First-principles data

KMnAcCl6 [P-31c]
functional: r2SCAN+U+rVV10
conventional cell volume (18 atoms): 555.1 Å³

copper nitride (Cu3N) [P6322]
functional: PET-OMat-S (machine-learned potential)
conventional cell volume: 88.63 Å³
number of formula units Z: 2